Compound; Space group; Functional; Unit cell volume [Å³]; Number of formula units Z
Ba2 O6 Sn1 Ti1; #225; MACE-MPA-0 (machine-learned potential); 550.7; 4